First-principles data

LaBiO3 in R-3
functional: r²SCAN
VB1–VB2 splitting: 0.17 eV

ZnAgLaGe2 in No. 119
functional: r²SCAN
principal EFG component Vzz at the La site: 4.24 ×10²¹ V/m²
ηQ(La): 0.00
La quadrupolar coupling magnitude: 21.1 MHz
maximum lanthanum nuclear quadrupole resonance (NQR) frequency: 4.52 MHz
principal EFG component Vzz at the Ag site: -3.99 ×10²¹ V/m²
ηQ(Ag): 0.00

K2CeMgS4 in P2/m
functional: r2SCAN+rVV10
average QTAIM atomic volume of K: 20.6 Å3
average QTAIM atomic volume of Ce: 18.3 Å3
average QTAIM atomic volume of Mg: 6.2 Å3
average QTAIM atomic volume of S: 33.0 Å3

Bi2Ba2O2Te3 in No. 12, at 300 K
functional: r2SCAN+rVV10
ω at 50% κph accumulation (100 nm grains): 47 cm⁻¹
ω at 90% κph accumulation (100 nm grains): 282 cm⁻¹

GaV4AgC2 in No. 187
functional: PET-OMAD-S (machine-learned potential)
remark: without LO-TO splitting
highest-frequency Γ mode without LO–TO splitting: 712 cm⁻¹

CuPt2W in No. 123
functional: r²SCAN
mean atoms-in-molecules (AIM) charge on W: 1.04 e
mean atoms-in-molecules (AIM) charge on Pt: -0.67 e
mean atoms-in-molecules (AIM) charge on Cu: 0.30 e

Ir3Rh3V2 in No. 6
functional: r²SCAN
mean atoms-in-molecules (AIM) charge on V: 1.34 e
mean atoms-in-molecules (AIM) charge on Rh: -0.30 e
mean atoms-in-molecules (AIM) charge on Ir: -0.59 e

LuNaRb2Br6 in No. 225
functional: r2SCAN+rVV10
me*: 0.41 mₑ

In4Zn3MgSr2 in No. 115
functional: r²SCAN
principal EFG component Vzz at the Sr site: 2.57 ×10²¹ V/m²
ηQ(Sr): 0.42
Sr quadrupolar coupling magnitude: 19.0 MHz
maximum strontium nuclear quadrupole resonance (NQR) frequency: 3.12 MHz
principal EFG component Vzz at the Mg site: -0.73 ×10²¹ V/m²
ηQ(Mg): 0.00

β-CaB4O7, p-type carriers
functional: r2SCAN+SOC
peak relaxation-time-normalized power factor at 300 K: 13 ×10¹⁰ W/(m K² s)
peak relaxation-time-normalized power factor at 600 K: 21 ×10¹⁰ W/(m K² s)
peak relaxation-time-normalized power factor at 900 K: 23 ×10¹⁰ W/(m K² s)

TaCuO3 in No. 12
functional: HSE06
highest principal lattice thermal conductivity at 300 K from the Peierls–Boltzmann equation with the HSE06 hybrid functional: 6.95 W m⁻¹ K⁻¹
HSE06 gain in phonon thermal conductivity at 300 K on removing isotope scattering: 0.23 %

Sc2Te in Pnma
functional: r2SCAN+rVV10
shear modulus: 44 GPa
elastic modulus (E): 110 GPa

K2CoWO10P2 in No. 92
functional: r2SCAN+U
energy above the hull (EAH): 0.0 meV atom⁻¹
ρ: 3.94 g cm⁻³

VAlY2O6 in No. 14
functional: r2SCAN+U
Curie–Weiss temperature: 0.29 K

MoW2 in No. 12
functional: r²SCAN
number of 5d electrons per tungsten atom in filled states: 4.9
band center ε_5d − EF of occupied W states: -3.20 eV
number of 4d electrons per molybdenum atom in filled states: 5.2
band center ε_4d − EF of occupied Mo states: -3.10 eV

TmAgTe2 in P-3m1, (10-11) surface
functional: r²SCAN
γ_surf: 0.3 J/m^2